At the GGA-PBEsol level, tetragonal Ti4TaAl5 (P4/mmm) shows a unit cell volume (Z = 1) of 158.8 Å³.
According to PET-OMat-S (machine-learned potential), orthorhombic PtAl4 (Ccce) has a conventional cell volume (Z = 4) of 356.9 Å³.
According to r²SCAN, monoclinic Sr4CuO5 (C2/m) has a volume of the unit cell (20 atoms) of 350.2 Å³ and a volume per atom of 17.51 Å³.
According to r²SCAN, Ca3ZnO4 (P-1) has a unit cell volume of 213.6 Å³ and a number of atoms in the cell of 16.